Calculated properties

Calculations on triclinic BiTeSeCl4 [P-1, No. 2] with r2SCAN+D3(BJ) yield a conventional cell volume (14 atoms) of 438.1 Å³.

With r2SCAN+rVV10, we obtain for monoclinic Na2HgZnAs2 [P21/m, No. 11] a unit cell volume of 249.7 Å³, a number of formula units Z of 2 and a volume per atom of 20.81 Å³.

Calculations on tetragonal Tl2ZrCl5F [I4mm, No. 107] with r2SCAN+rVV10 yield a unit cell volume (Z = 2) of 470.0 Å³ and a volume per atom of 26.11 Å³.

With SevenNet-0+D3(BJ) (machine-learned potential), we obtain for KCdCO3F [P-6m2] a cell volume (Z = 1) of 99.25 Å³.

Calculations on hexagonal TaN [P-62m, No. 189] with GGA-PBEsol yield a unit cell volume of 67.27 Å³ and a number of atoms in the cell of 6.

With r2SCAN+rVV10, we obtain for monoclinic BaAu2Se2 [C2/m, No. 12] a cell volume V of 272.9 Å³ and a number of atoms in the cell of 10.

Calculations on orthorhombic BiTaO4 [Pnna, No. 52] with r2SCANh yield a conventional cell volume (Z = 4) of 330.7 Å³ and a volume per atom of 13.78 Å³.

Calculations on orthorhombic CaBe [Pmma, No. 51] with r²SCAN yield a unit cell volume of 104.0 Å³ and a number of formula units Z of 2.

With PBE+D3(BJ), we obtain for trigonal S [P3121, No. 152] a unit cell volume (3 atoms) of 69.96 Å³ and a volume per atom of 23.32 Å³.

With r²SCAN, we obtain for monoclinic IrPd20AgGe8Te6 [Cm, No. 8] a unit-cell volume (Z = 2) of 1274 Å³ and a volume per atom of 17.69 Å³.

With SevenNet-l3i5 (machine-learned potential), we obtain for KMgF3 fluoroperovskite a conventional cell volume (5 atoms) of 66.54 Å³ and a volume per atom of 13.31 Å³.

Calculations on cubic K2Pb2O3 [I213, No. 199] with r2SCAN+rVV10 yield a volume of the conventional unit cell (28 atoms) of 582.1 Å³.

With r²SCAN, we obtain for tetragonal NaHg2GaO4 [I-42m, No. 121] a unit cell volume of 246.2 Å³ and a number of formula units Z of 2.

Calculations on LiBH4 [Pnma] with GGA-PBEsol yield a volume of the conventional unit cell (Z = 4) of 200.2 Å³.

Calculations on tetragonal KMgP [P4/nmm, No. 129] with PW91 yield a cell volume V of 153.1 Å³ and a number of formula units Z of 2.

Calculations on Cr2AlB2 MAB phase with r²SCAN yield a cell volume (10 atoms) of 93.00 Å³ and a volume per atom of 9.300 Å³.

With PET-OMat-S (machine-learned potential), we obtain for tetragonal YZrSb [I4/mmm, No. 139] a cell volume V of 304.3 Å³, a number of atoms in the cell of 12 and a volume per atom of 25.36 Å³.

Calculations on tetragonal Mg5CrNi2O8 [P4/mmm, No. 123] with MACE-MPA-0 (machine-learned potential) yield a unit cell volume (16 atoms) of 155.9 Å³ and a volume per atom of 9.744 Å³.

Calculations on tetragonal PtPd6Ag [P4/mmm, No. 123] with r²SCAN yield a conventional cell volume (8 atoms) of 122.1 Å³.

With MACE-MPA-0 (machine-learned potential), we obtain for trirutile-type NiTa2O6 a unit cell volume of 210.5 Å³ and a number of atoms in the cell of 18.

With r²SCAN, we obtain for tetragonal ZrTi2HfN4 [P4mm, No. 99] a unit-cell volume (8 atoms) of 86.55 Å³.

With r²SCAN, we obtain for double perovskite Ba2YReO6 a unit cell volume of 589.2 Å³ and a number of formula units Z of 4.

With PET-OMat-S (machine-learned potential), we obtain for rhombohedral La2FeNiO6 [R-3, No. 148] a volume of the unit cell (hexagonal axes) of 362.4 Å³ and a number of atoms in the cell of 30.

With r²SCAN, we obtain for LuAgS2 [I41/amd] a cell volume (Z = 4) of 336.9 Å³.